Simulation summary

crystal; space group; system; functional; result; experiment
cubic indium phosphide; F4̄3m; -3% uniaxial deformation along [001]; PBEsol; "mass per unit volume 4.819 g/cc; average nearest-neighbor distance 2.537 Å; minimum first-shell distance around In 2.537 Å; longest In bond length in the first coordination shell 2.537 Å; average Poisson strain 1.106 %"; unstrained InP (zincblende, F-43m): density = 4810 kg/m³ (298 K)
Mo1 Os1 Si1; Pnma; -; r²SCAN; "largest atomic magnetic moment 0.73 μB; net magnetization 0.00 T; magnitude of the spin polarisation P at the Fermi energy 0.0 %; energy change from FM to the most stable non-FM ordering -20 meV per magnetic atom"; -